Simulation summary

LuB$_{2}$C (Pbam, no. 55), N-for-C substitution (N$_\text{C}$), 1 of 8 replaced
functional: r2SCAN+SOC
remark: doubtful: it includes the strain energy of another functional's geometry
substitution energy: -0.5 eV

W$_{3}$MoS$_{5}$Te$_{3}$ (P3m1, no. 156), Bi-for-Te substitution (Bi$_\text{Te}$) (site 1 of 3), 1 of 9 replaced
functional: rVV10
substitution energy: 0.9 eV

Ba3Pd7Ag2 (C2/m), Zn substituting for Ag, 1 in 6
functional: r2SCAN meta-GGA
substitution energy: -0.6 eV

strontium tungsten oxide (C2/c, no. 15), vanadium-for-Sr substitution, 1 of 4 replaced
functional: HSE06 hybrid DFT
substitution energy: 3.5 eV